First-principles data

BiPdSr (No. 187)
functional: r2SCAN+rVV10
density of states at the Fermi level with spin-orbit coupling: 0.38 per eV per atom

C2Cr3N4Nb3 (No. 156)
functional: PBEsol+SOC
density of states within about 0.4 eV of the Fermi energy: 0.580 states/eV per atom
largest single-site spin moment (m_max): 2.602 Bohr magnetons
maximum absolute site-resolved orbital moment m_orb: 0.030 Bohr magnetons

Cu2Al (Cmc21)
functional: r2SCAN meta-GGA
lowest Γ-point phonon frequency excluding acoustic modes (imaginary reported as negative): 79.43 cm^-1

CoIr5Rh4 (No. 123)
functional: r2SCAN meta-GGA
enthalpy of formation: 0.00 eV atom⁻¹